Simulation summary

hexagonal NbRuSn (space group P-62m, #189) was studied in r²SCAN, where its interband ε2 at 3 eV equals 25 and its interband ε2 at 5 eV equals 9.0.

Within r²SCAN, monoclinic PbTcO₄ (space group P2₁/c, #14) is found to have a ρλ figure of merit along the worst transport axis of 202 ×10⁻¹⁶ Ω m² and a spin polarization P of the electric current of 100 %.

Within r²SCAN, Ir2CuSn4 (space group R-3m) (remark: metallic, and in good metals electrons carry most of the heat) is found to have a ratio of bulk to shear moduli (K/G) of 2.92, a longitudinal acoustic velocity of 3.95 km/s, a transverse sound velocity of 1.92 km/s, a mean sound speed of 2.15 km/s, a Debye temperature of 235 K and a κL,min of 0.58 W/mK.

Within r²SCAN+rVV10, hexagonal TiCoGe (space group P-6m2, #187) is found to have a net magnetization of 0.27 μ_B/atom.

Within r²SCAN, Ca3Se2Te (space group P-3m1) (at 3 GPa) (remark: without LO-TO splitting) is found to have a top zone-centre optical mode of 262 cm^-1.

Within HSE06 with spin–orbit coupling, conduction electrons in rhombohedral ZnAlAsS (space group R3m, #160) is found to have an absolute Seebeck coefficient S(T = 900 K) at doping level N = 1e+18 cm⁻³ of -450 μV K⁻¹, an absolute Seebeck coefficient S(T = 900 K) at doping level N = 1e+19 cm⁻³ of -260 μV K⁻¹ and an absolute Seebeck coefficient S(T = 900 K) at doping level N = 1e+20 cm⁻³ of -135 μV K⁻¹.

monoclinic K₃Pm₂TbTe₆ (space group C2/m, #12) was studied in r²SCAN+rVV10 shifted to the HSE06 gap, where its long-wavelength index of refraction equals 2.51, its high-frequency dielectric constant equals 6.29, its index of refraction at 589 nm equals 2.84, its birefringence in the long-wavelength limit equals 0.184, its optical birefringence at 589 nm equals 0.341 and its photon energy hν at the 1 per micron onset of direct absorption equals 2.73 eV.

P-3m1 SrZn2P2(0001) on F-43m ZnSe(111)A was studied in r²SCAN+rVV10 with HSE06 band edges, where its VBO (SrZn₂P₂ − ZnSe) equals 0.666 eV and its CBO (SrZn₂P₂ − ZnSe) equals -0.230 eV.

orthorhombic Zr₃Ta (space group Pmmn, #59) was studied in r²SCAN, where its reflectance at 450 nm equals 53 %, its reflectance at 550 nm equals 51 %, its reflectance at 633 nm equals 56 % and its reflectance at 650 nm equals 58 %.

Within HSE, a neutral Se interstitial in Y6GeP2Se3 (space group P-1) (36-atom cell, from the pure elements) (remark: doubtful: it includes the strain energy of another functional's geometry) is found to have an energy of formation of 2.30 eV.

tetragonal NaAgZnSnS₄ (space group I-4, #82) was studied in GGA-PBEsol, where its lowest q = 0 optical phonon frequency ν_opt (minus sign if imaginary) equals 49.32 cm^-1.

Within r²SCAN, Sr2Ga5Ge3 (space group P-4m2) is found to have an average volume per atom of 21.8 A^3/atom.

Y4Pd12Cu (space group Im-3m) was studied in r²SCAN, where its L* equals 79, its a* (CIELAB colour) equals -3, its CIELAB yellow-blue coordinate b* equals 1 and its chroma (C*ab) equals 3.

Within r²SCAN, monoclinic Ca₂Ir₂Si (space group C2/c, #15) is found to have a compression modulus of 106 GPa.

tetragonal TiNbPt₆ (space group P4/mmm, #123) was studied in GGA-PBEsol, where its lowest q = 0 optical phonon frequency ν_opt (minus sign if imaginary) equals 86.65 cm^-1, its phonon-limited basal-plane resistivity at room temperature equals 42.39 micro-ohm cm, its c-axis electron-phonon resistivity at room temperature equals 57.22 micro-ohm cm, its electron-phonon interaction constant lambda equals 0.366 and its electronic MFP λe (T = 300 K) equals 3.709 nm.

tetragonal MgNiO₂ (space group P4/mmm, #123) (evaluated at temperature T = 600 K) was studied in r²SCAN+U, where its cubic force at classical thermal amplitudes (% of harmonic) equals 21, its percentage contribution of four-phonon processes to the scattering of heat-carrying phonons equals 15 and its percent of lattice heat conduction due to interband phonon tunneling equals 2.